| Formula | Space group | Theory | Smallest splitting between the lowest and next conduction bands near the conduction band minimum [eV] | Effective electron mass mn* in the direction of lowest mass [mₑ] | m*e along the heaviest axis [mₑ] | Energy of the lowest opposite-spin conduction state above the conduction band minimum [eV] | Energy separation to the next conduction band at the CBM [eV] | Minimum energy spacing between the highest and second-highest valence bands near the band edge [eV] |
|---|---|---|---|---|---|---|---|---|
| orthorhombic RbYZnS₃ | Cmcm | r²SCAN+rVV10 | 0.27 | 0.33 | 1.56 | 0.00 | 0.51 | 0.00 |